Calculated properties

Hf5ZnB8 [R-3m, No. 166] | r²SCAN | unit cell volume (hexagonal axes): 469.6 Å³ | number of atoms in the cell: 42 | volume per atom: 11.18 Å³
HfZrCuAgSn4 [Pmm2, No. 25] | r²SCAN | volume of the conventional unit cell (Z = 1): 165.4 Å³
Na2AsH [I4mm, No. 107] | MS2 | unit cell volume: 172.8 Å³ | number of atoms in the cell: 8
Ta5Ru6Ge [Immm, No. 71] | r²SCAN | cell volume V (Z = 2): 367.9 Å³ | volume per atom: 15.33 Å³
Pb3SSe2 [Immm, No. 71] | r²SCAN | unit-cell volume (12 atoms): 342.5 Å³
AlGe8P [Imm2] | B3LYP | cell volume (Z = 2): 470.4 Å³
ScInSb2Te6 [Imm2, No. 44] | r²SCAN | cell volume (Z = 2): 637.9 Å³
Mg2Pt6B [Fm-3m] | GGA-PBEsol | unit-cell volume: 518.9 Å³ | number of formula units Z: 4 | volume per atom: 14.41 Å³
Zn2PbSn [Pm] | GGA-PBE | volume of the unit cell: 91.80 Å³ | number of formula units Z: 1
CsZn4N2As [P4/mmm, No. 123] | PET-MAD-S 1.6 (machine-learned potential) | unit cell volume (8 atoms): 138.3 Å³
Y3GaInN5 [Imm2] | r²SCAN | volume of the conventional unit cell (20 atoms): 267.9 Å³ | volume per atom: 13.39 Å³
C10H10Cl6IN2P [C2/m, No. 12] | PET-MAD-S 1.6+D3(BJ) (machine-learned potential) | volume of the unit cell (60 atoms): 885.9 Å³
Ra3Al2Ge2 [Immm, No. 71] | r²SCAN | volume of the unit cell: 481.3 Å³ | number of formula units Z: 2
Pd3InSb8 [R-3, No. 148] | r2SCAN+rVV10 | unit cell volume (hexagonal axes, Z = 3): 877.3 Å³
MgZrAuAg [F-43m, No. 216] | HSE | conventional cell volume (16 atoms): 300.9 Å³ | volume per atom: 18.81 Å³
Cs3Au2Br [P4/mmm, No. 123] | rev-vdW-DF2 | volume of the conventional unit cell: 238.2 Å³ | number of formula units Z: 1 | volume per atom: 39.69 Å³
Zn3SeTe2 [P63mc, No. 186] | PET-MAD-S 1.6 (machine-learned potential) | cell volume (Z = 2): 319.1 Å³ | volume per atom: 26.59 Å³
ZrAgIn2 [P4/mmm, No. 123] | TM | unit cell volume (Z = 1): 81.16 Å³
Sb2O3 [P21/m, No. 11] | PET-OMat-S+D3(BJ) (machine-learned potential) | volume of the unit cell (20 atoms): 345.7 Å³
MnFe2O4 [P3m1, No. 156] | r2SCAN+U+rVV10 | cell volume: 161.0 Å³ | number of formula units Z: 2
CsNaZrF6 [P312, No. 149] | r²SCAN | conventional cell volume: 187.6 Å³ | number of atoms in the cell: 9
CuAl3 [C2/m, No. 12] | GGA-PBEsol | cell volume (Z = 2): 118.2 Å³ | volume per atom: 14.77 Å³
δ′-NbN [P63/mmc, No. 194] | r²SCAN | unit cell volume: 42.62 Å³ | number of formula units Z: 2
CaMn2Bi2 [P21/m, No. 11] | HSE (remark: not the ground state) | cell volume: 279.5 Å³ | number of formula units Z: 2
Cu2CdSiTeSe3 [Cm] | r2SCAN+rVV10 | unit cell volume (Z = 2): 374.2 Å³
MnRuBr6 [C2/m, No. 12] | r2SCAN+rVV10 | volume of the conventional unit cell (16 atoms): 434.8 Å³
W2CoNi [Pmmm, No. 47] | PET-OMat-S (machine-learned potential) | conventional cell volume: 53.07 Å³ | number of atoms in the cell: 4
Na5CuO2Se [P4/mmm, No. 123] | r²SCAN | unit cell volume (9 atoms): 171.4 Å³
ordered InTe0.25Se0.25S0.5 [Cm, No. 8] | r2SCAN+D3(BJ) | volume of the unit cell (16 atoms): 478.3 Å³
HgGa2SiSb4 [I-42m, No. 121] | r2SCAN+rVV10 | unit cell volume: 465.9 Å³ | number of formula units Z: 2 | volume per atom: 29.12 Å³
HfZrNb2O8 [C222, No. 21] | SevenNet-l3i5 (machine-learned potential) | conventional cell volume: 339.1 Å³ | number of formula units Z: 2 | volume per atom: 14.13 Å³
FrICl2 [R-3m, No. 166] | SG4 | unit cell volume (hexagonal axes): 438.4 Å³ | number of atoms in the cell: 12